Simulation summary

compound, space group, theory, result
monoclinic Sc2V4Zn3N3, "C2/c, No. 15", r2SCAN, field gradient Vzz (Sc) 2.65 ×10²¹ V/m²; field gradient's asymmetry (Sc) 0.05; quadrupole coupling size (Sc) 14.1 MHz; highest NQR line (Sc) 3.02 MHz
orthorhombic ScSn, "Cmcm, No. 63", r2SCAN, field gradient Vzz (Sc) -0.19 ×10²¹ V/m²; field gradient's asymmetry (Sc) 0.18; quadrupole coupling size (Sc) 0.998 MHz; highest NQR line (Sc) 0.213 MHz; field gradient Vzz (Sn) -11.9 ×10²¹ V/m²; field gradient's asymmetry (Sn) 0.57
Sr2HgF6, Immm, r2SCAN, field gradient Vzz (Sr) -0.42 ×10²¹ V/m²; field gradient's asymmetry (Sr) 0.06; quadrupole coupling size (Sr) 3.11 MHz; highest NQR line (Sr) 0.518 MHz
tetragonal Y2MgCoC, "P4/mmm, No. 123", r2SCAN, field gradient Vzz (Co) -6.83 ×10²¹ V/m²; field gradient's asymmetry (Co) 0.00; quadrupole coupling size (Co) 69.4 MHz; highest NQR line (Co) 14.9 MHz; field gradient Vzz (C) -2.57 ×10²¹ V/m²; field gradient's asymmetry (C) 0.00
Sc3AlO, Cmcm, r2SCAN, field gradient Vzz (Al) 3.33 ×10²¹ V/m²; field gradient's asymmetry (Al) 0.36; quadrupole coupling size (Al) 11.8 MHz; highest NQR line (Al) 3.46 MHz; field gradient Vzz (O) 0.88 ×10²¹ V/m²; field gradient's asymmetry (O) 0.49
monoclinic C9H8BrIOSe, "P2_1, No. 4", r2SCAN+rVV10, field gradient Vzz (I) 104 ×10²¹ V/m²; field gradient's asymmetry (I) 0.03; quadrupole coupling size (I) 1726 MHz; highest NQR line (I) 518 MHz; field gradient Vzz (Br) 72.7 ×10²¹ V/m²; field gradient's asymmetry (Br) 0.08
monoclinic Ga3AsTe2Se, "Cm, No. 8", r2SCAN+rVV10, field gradient Vzz (As) 1.99 ×10²¹ V/m²; field gradient's asymmetry (As) 0.31; quadrupole coupling size (As) 15.0 MHz; highest NQR line (As) 7.59 MHz; field gradient Vzz (Se) -34.9 ×10²¹ V/m²; field gradient's asymmetry (Se) 0.40
monoclinic Na2YScTe4, "P2/m, No. 10", r2SCAN+rVV10, field gradient Vzz (Y) -0.50 ×10²¹ V/m²; field gradient's asymmetry (Y) 0.28; field gradient Vzz (Sc) -0.35 ×10²¹ V/m²; field gradient's asymmetry (Sc) 0.63; quadrupole coupling size (Sc) 1.87 MHz; highest NQR line (Sc) 0.385 MHz
tetragonal Ca2Zn4Ge3Si, "P-4m2, No. 115", r2SCAN, field gradient Vzz (Ca) 0.99 ×10²¹ V/m²; field gradient's asymmetry (Ca) 0.13; quadrupole coupling size (Ca) 0.975 MHz; highest NQR line (Ca) 0.209 MHz; field gradient Vzz (Si) -4.17 ×10²¹ V/m²; field gradient's asymmetry (Si) 0.00
CoNi2, Cmcm, r2SCAN, field gradient Vzz (Co) -2.94 ×10²¹ V/m²; field gradient's asymmetry (Co) 0.14; quadrupole coupling size (Co) 29.9 MHz; highest NQR line (Co) 6.40 MHz
CaPtGe, Imm2, r2SCAN, field gradient Vzz (Ge) 7.23 ×10²¹ V/m²; field gradient's asymmetry (Ge) 0.10; quadrupole coupling size (Ge) 34.3 MHz; highest NQR line (Ge) 5.71 MHz
LaYIn, P63/mmc, r2SCAN, field gradient Vzz (La) 7.65 ×10²¹ V/m²; field gradient's asymmetry (La) 0.00; quadrupole coupling size (La) 38.1 MHz; highest NQR line (La) 8.16 MHz; field gradient Vzz (Y) 1.59 ×10²¹ V/m²; field gradient's asymmetry (Y) 0.00
CuAl2S4, Fd-3m, r2SCAN, field gradient Vzz (Cu) 0.00 ×10²¹ V/m²; field gradient Vzz (Al) -0.13 ×10²¹ V/m²; field gradient's asymmetry (Al) 0.00; quadrupole coupling size (Al) 0.461 MHz; highest NQR line (Al) 0.138 MHz; field gradient Vzz (S) 2.27 ×10²¹ V/m²
SrB2S4, Cccm, r2SCAN, field gradient Vzz (Sr) 4.42 ×10²¹ V/m²; field gradient's asymmetry (Sr) 0.06; quadrupole coupling size (Sr) 32.6 MHz; highest NQR line (Sr) 5.44 MHz; field gradient Vzz (B) -0.108 ×10²¹ V/m²; field gradient's asymmetry (B) 0.15
orthorhombic ScPS, "Pnma, No. 62", r2SCAN, field gradient Vzz (Sc) 1.06 ×10²¹ V/m²; field gradient's asymmetry (Sc) 0.62; quadrupole coupling size (Sc) 5.65 MHz; highest NQR line (Sc) 1.16 MHz; field gradient Vzz (P) -10.1 ×10²¹ V/m²; field gradient's asymmetry (P) 0.54
YCrRh4Ga2, P4/mmm, r2SCAN, field gradient Vzz (Rh) 0.81 ×10²¹ V/m²; field gradient's asymmetry (Rh) 0.79
SrRuPdSn2, P4/nmm, r2SCAN, field gradient Vzz (Sr) -1.01 ×10²¹ V/m²; field gradient's asymmetry (Sr) 0.00; quadrupole coupling size (Sr) 7.43 MHz; highest NQR line (Sr) 1.24 MHz; field gradient Vzz (Ru) 5.47 ×10²¹ V/m²; field gradient's asymmetry (Ru) 0.00
CaCe2RhPt2Pb3, Amm2, r2SCAN, field gradient Vzz (Rh) 8.36 ×10²¹ V/m²
SrPtCu, Imma, r2SCAN, field gradient Vzz (Sr) -1.30 ×10²¹ V/m²; field gradient's asymmetry (Sr) 0.72; quadrupole coupling size (Sr) 9.57 MHz; highest NQR line (Sr) 1.53 MHz; field gradient Vzz (Cu) -5.58 ×10²¹ V/m²; field gradient's asymmetry (Cu) 0.80
hexagonal SrY3Ru, "P6_3/mmc, No. 194", r2SCAN, field gradient Vzz (Sr) -1.75 ×10²¹ V/m²; field gradient's asymmetry (Sr) 0.00; quadrupole coupling size (Sr) 12.9 MHz; highest NQR line (Sr) 2.15 MHz; field gradient Vzz (Y) -5.89 ×10²¹ V/m²; field gradient's asymmetry (Y) 0.67
orthorhombic Y2Fe2RhIr2B4, "Fmmm, No. 69", r2SCAN, field gradient Vzz (Y) -8.27 ×10²¹ V/m²; field gradient's asymmetry (Y) 0.41; field gradient Vzz (Rh) 5.70 ×10²¹ V/m²; field gradient's asymmetry (Rh) 0.93
Y2ZnAs, Amm2, r2SCAN, field gradient Vzz (Zn) 4.22 ×10²¹ V/m²; field gradient's asymmetry (Zn) 0.90; quadrupole coupling size (Zn) 12.4 MHz; highest NQR line (Zn) 3.34 MHz; field gradient Vzz (As) -5.39 ×10²¹ V/m²; field gradient's asymmetry (As) 0.47
Ta3SeI7, P63mc, r2SCAN+rVV10, field gradient Vzz (Ta) -19.6 ×10²¹ V/m²; field gradient's asymmetry (Ta) 0.05; quadrupole coupling size (Ta) 1503 MHz; highest NQR line (Ta) 322 MHz; field gradient Vzz (Se) -0.99 ×10²¹ V/m²; field gradient's asymmetry (Se) 0.00
monoclinic CuSnSbSe3, "P2_1/m, No. 11", r2SCAN+rVV10, field gradient Vzz (Cu) -1.16 ×10²¹ V/m²; field gradient's asymmetry (Cu) 0.05; quadrupole coupling size (Cu) 6.18 MHz; highest NQR line (Cu) 3.09 MHz; field gradient Vzz (Sn) 4.09 ×10²¹ V/m²; field gradient's asymmetry (Sn) 0.02